{"formula": "Ti9O17", "sg": "P-1", "xc": "r2SCAN+U", "effective mass of holes at 15° to the bc-plane normal [m_0]": 23}
{"formula": "Ca₂MnWN₄", "sg": "Pmn2₁", "xc": "r2SCAN", "isochoric specific heat capacity (298 K) [J g⁻¹ K⁻¹]": 0.408}
{"formula": "cubic HfO₂(110)/TeO₃(011̄2) stack", "xc": "r2SCAN+rVV10", "work per unit area to separate the interface into two free surfaces [J/m^2]": 1.23, "shortest interfacial contact distance [Å]": 2.05, "dipole-induced potential shift at the interface [eV]": -2.41}
{"formula": "Y₂ScN₃", "sg": "Immm", "xc": "r2SCAN", "E_above_hull [meV/atom]": 59, "cohesive energy per atom [eV/atom]": 6.41, "volumetric mass density [g/cm^3]": 5.39}
{"formula": "Y₃TaO₇", "sg": "Cmcm", "xc": "GW (G0W0 from r2SCAN)", "calculated minimum direct band gap [eV]": 5.88, "quasiparticle renormalization factor Z at the VBM": 0.77, "spectral weight of the quasiparticle peak at the CBM": 0.81, "calculated band gap with SOC [eV]": 5.69, "calculated direct band gap with SOC [eV]": 5.80}
{"formula": "AgSb₂Te₄", "sg": "R3̄m", "case": "2D sheet, 1 layer thick", "xc": "rVV10", "formation energy from the elements [eV/atom]": -0.01}
{"formula": "Ta(NH₃)₃F₅", "sg": "P2₁/c", "xc": "r2SCAN+rVV10", "electron occupation of the 2p subshell per fluorine atom": 5.6, "occupied F 2p band center relative to the valence band maximum [eV]": -2.31}
{"formula": "NbNi5", "sg": "F-43m", "case": "at 4 GPa", "xc": "r2SCAN+rVV10", "DOS near EF (about ±0.2 eV) [states/eV per atom]": 0.705}
{"formula": "YNiCuSi₂", "sg": "I4̄m2", "xc": "r2SCAN+rVV10", "volume per atom [Å^3/atom]": 15.0}
{"formula": "Ba₆PS₃Cl₂", "sg": "C2/m", "xc": "r2SCAN+rVV10", "calculated bandgap [eV]": 0.00}
{"formula": "Ti₄AuGaN₂", "sg": "P6̄m2", "xc": "r2SCAN", "Vzz(Ga) [×10²¹ V/m²]": -15.1, "EFG asymmetry (Ga)": 0.00, "magnitude of the Ga quadrupole coupling constant [MHz]": 62.3, "highest-frequency Ga NQR line [MHz]": 31.2, "Vzz(N) [×10²¹ V/m²]": -0.07, "EFG asymmetry (N)": 0.00}
{"formula": "K₃Ho(PO₄)₂", "sg": "P2₁/m", "xc": "r2SCAN", "Fröhlich polaron constant α of conduction electrons": 3.46, "polaron binding energy for electrons [meV]": 174, "effective mass of the electron polaron [m_0]": 1.2, "effective LO phonon energy ħω_LO [meV]": 48}
{"formula": "Li2Mg2MnFe(PO4)4", "sg": "P1", "xc": "r2SCAN+U", "electron occupation of the 3d subshell per manganese atom": 4.9, "occupied Mn 3d band center relative to the valence band maximum [eV]": -3.33, "electron occupation of the 3d subshell per iron atom": 5.6, "occupied Fe 3d band center relative to the valence band maximum [eV]": -6.07, "electron occupation of the 3p subshell per phosphorus atom": 1.0, "occupied P 3p band center relative to the valence band maximum [eV]": -5.29}
{"formula": "C₂₀H₁₂CuN₂O₄", "sg": "C2/c", "xc": "r2SCAN+rVV10", "Vzz(N) [×10²¹ V/m²]": -5.47, "EFG asymmetry (N)": 0.01, "magnitude of the N quadrupole coupling constant [MHz]": 2.70, "highest-frequency N NQR line [MHz]": 2.03, "Vzz(Cu) [×10²¹ V/m²]": -4.36, "EFG asymmetry (Cu)": 0.01}
{"formula": "ScNiAl₂", "sg": "Cmcm", "case": "+2.4% uniaxial strain parallel to [100]", "xc": "LDA", "DOS near EF (about ±0.2 eV) [states/eV per atom]": 0.475}
{"formula": "KLiHgSe₂", "sg": "C2/m", "xc": "r2SCAN+rVV10 shifted to the HSE06 gap", "calculated blueshift of the absorption onset from the bandgap [eV]": 0.03, "direct-transition absorption onset at α = 10 × 10⁴ cm⁻¹ [eV]": 2.38, "linear absorption coefficient (direct transitions, 589 nm) [per μm]": 5.9, "ideal solar conversion efficiency of a 0.5 micron thick PV cell without phonon-assisted absorption [%]": 28.8}
{"formula": "Ca2Hf3O8", "sg": "C2/m", "xc": "r2SCAN", "average QTAIM charge of Ca [e]": 1.64, "average QTAIM charge of Hf [e]": 2.65, "average QTAIM charge of O [e]": -1.40}
{"formula": "bilayer InBr₃", "xc": "r2SCAN+rVV10", "remark": "this method failed a lab check: normal stiffness", "normal stiffness Kn [GPa/nm]": 37.9}
{"formula": "KEuAsO₄", "sg": "P2₁/m", "xc": "r2SCAN", "local magnetic moment on Eu [μB]": 6.73}
{"formula": "NdTl", "sg": "Pm-3m", "xc": "r2SCAN", "stiffness coefficient c11 [GPa]": 68.3, "stiffness coefficient c12 [GPa]": 52.9, "stiffness coefficient c44 [GPa]": 33.6}
{"formula": "W₂HfVS₈", "sg": "Pmm2", "case": "1/1 superlattice", "xc": "r2SCAN+D3(BJ)", "mean interatomic distance between hafnium and its 6 nearest neighbouring atoms [Å]": 2.498}
{"formula": "TlAlPAs", "sg": "Cc", "xc": "HSE06", "effective mass of electrons [m_0]": 0.08}
{"formula": "CaCu4S3", "sg": "Cmcm", "xc": "r2SCAN", "formation energy from the elements [eV/atom]": -0.70}
{"formula": "La2ZnNiS5", "sg": "P4/ncc", "xc": "r2SCAN+rVV10", "maximum on-site magnetic moment [μB]": 1.40, "saturation magnetization [T]": 0.00, "energy gain of the FM state over the most stable alternative spin configuration [meV per magnetic atom]": -11}
{"formula": "ZnMoTeO₆", "sg": "P2₁2₁2", "case": "Al_Zn center", "xc": "r2SCAN+rVV10 with HSE06 band edges", "remark": "further charges may be stable", "emission linewidth at 300 K for hole capture by the 0 charge state [eV]": 0.66}
{"formula": "La₂Ni₂O₇", "sg": "Fd3̄m", "xc": "HISS", "calculated bandgap [eV]": 1.79}
{"formula": "SrMnCl₆", "sg": "C2/c", "xc": "r2SCAN+U+rVV10", "magnetic moment per atom [μB/atom]": 0.38}
{"formula": "SrSc₂HfO₆", "sg": "P4/mmm", "xc": "LDA", "calculated bandgap [eV]": 1.63}
{"formula": "NbRuAs", "sg": "F-43m", "xc": "PET-OMAD-S (machine-learned potential)", "bulk modulus K [GPa]": 176}
{"formula": "La4Rh12B3As", "sg": "Im-3m", "xc": "r2SCAN", "nearest-neighbour bond length d(Rh–B) [Å]": 2.01, "nearest-neighbour bond length d(Rh–As) [Å]": 2.34, "nearest-neighbour bond length d(La–Rh) [Å]": 3.07}
{"formula": "K5AgO2Se", "sg": "P4/mmm", "case": "+1% uniaxial strain along [001]", "xc": "HISS", "calculated lowest direct band-gap energy E_dir [eV]": 3.365, "direction-averaged hole mass mh (harmonic mean) [m_0]": 1.602}
{"formula": "(100) PdAu surface", "sg": "Pmma", "case": "9.3 Å thick film", "xc": "MS1", "DOS near EF (about ±0.2 eV) [states/eV per atom]": 0.851}